| Formula | Space group | System | Method | Remark | Result |
|---|---|---|---|---|---|
| SrSb2F12 | P-1 | holes | HSE06 with spin–orbit coupling | The holes are so heavy that they may hop rather than move in bands, which the calculation assumes | peak thermoelectric power factor per relaxation time at 300 K 6.2 ×10¹⁰ W/(m K² s); peak thermoelectric power factor per relaxation time at 600 K 7.2 ×10¹⁰ W/(m K² s) |
| Ba2CaIn2As4 | C2/m | electrons | r²SCAN with spin–orbit coupling | The undoped crystal's own electrons and holes change the coefficient by 10 μV/K or more up to 10¹⁸ per cm³ at 600 K and up to 10¹⁹ at 900 K, and the second set's often at heavier doping and lower temperature too. Those values hang on the gap, and on giving electrons and holes the same relaxation time. r2SCAN usually makes a gap too narrow. HSE06 gives these bands a gap of 0.76 eV | maximum power factor per unit relaxation time (PF/τ) for Seebeck magnitudes ≥ 100 μV/K at 300 K 4.3 ×10¹⁰ W/(m K² s) |